Compound	Space group	Theory	Total magnetic moment [μB/formula unit]
LaNiGe$_{2}$	Cmcm	r2SCAN+rVV10	0.00
Fe$_{3}$Ni	Fm$\bar{3}$m	r²SCAN	9.39